Calculated properties

Crystal & Space group & Method & Lattice constant a [Å] & Lattice constant b [Å] & Lattice constant c [Å] \\
\hline
Al3W & No. 25 & r2SCAN & 2.761 & 4.568 & 4.815 \\